Simulation summary

[r2SCAN meta-GGA] monoclinic GdNbO₄ (gadolinium niobium oxide) in P2/c: O rms displacement from equilibrium along a, ⟨u_a²⟩^(1/2), at 298 K = 0.078 Å, root-mean-square displacement of oxygen atoms along b at 298 K = 0.079 Å, √⟨u_c²⟩ of O at 298 K = 0.081 Å
[r²SCAN shifted to the HSE06 gap] orthorhombic BaPr₂Ti₃O₁₀ (barium praseodymium titanium oxide) in Cmcm: static index of refraction (electronic only) = 2.15, optical permittivity ε_opt = 4.63, n at 589 nm = 2.21, zero-frequency electronic birefringence Δn(0) = 0.032, 589 nm birefringence = 0.030, Abbe number = 26
[r2SCAN meta-GGA] monoclinic AgPdZr₂F₁₁ (silver palladium zirconium fluoride) in C2/m, neutral silver vacancy (VAg), Ag-rich chemical potentials: unrelaxed defect formation energy = 1.19 eV
[r2SCAN meta-GGA] rhombohedral Na₂Pd₃Si (sodium palladium silicide) in R3̄m: maximum ρλ over the transport axes = 19.4 ×10⁻¹⁶ Ω m²